Calculated properties

Formula & Space group & Theory & Remark & E$_{mix}$ (ref. SiO$_{2}$ and SnO$_{2}$, both P63/mmc) [meV/atom] \\
\hline
SnSiO4 & P63mc & MS2 & doubtful: the cell and its end members may not have kept one structure & 24.85 \\